| crystal | space group | case | method | result |
|---|---|---|---|---|
| hexagonal SrCoOSe | P6₃mc | calculated at 600 K | r²SCAN | lattice thermal conductivity 3.5 W/(m K); isotopically pure lattice thermal conductivity 3.5 W/(m K); lattice thermal conductivity in 100 nm grains 2.8 W/(m K); lattice thermal diffusivity 1.7 mm²/s; isochoric heat capacity 2.01 MJ/(m³ K); heat capacity weighted anharmonic linewidth percent of frequency 2.7 |
| triclinic CuZnP₂O₇ | P1̄ | calculated at 600 K | r²SCAN | lattice thermal conductivity 2.5 W/(m K); isotopically pure lattice thermal conductivity 2.5 W/(m K); lattice thermal conductivity in 100 nm grains 2.1 W/(m K); lattice thermal diffusivity 0.78 mm²/s; isochoric heat capacity 3.20 MJ/(m³ K); heat capacity weighted anharmonic linewidth percent of frequency 4.3 |
| double perovskite Ca₂InTaO₆ | - | calculated at 300 K | r²SCAN | lattice thermal conductivity (a) 5.0 W/(m K); lattice thermal conductivity (b) 4.6 W/(m K); lattice thermal conductivity (c) 5.3 W/(m K) |
| rhombohedral Ba₄PdO₆ | R3̄c | calculated at 600 K | r²SCAN | lattice thermal conductivity (a) 1.5 W/(m K); lattice thermal conductivity (b) 1.5 W/(m K); lattice thermal conductivity (c) 1.8 W/(m K) |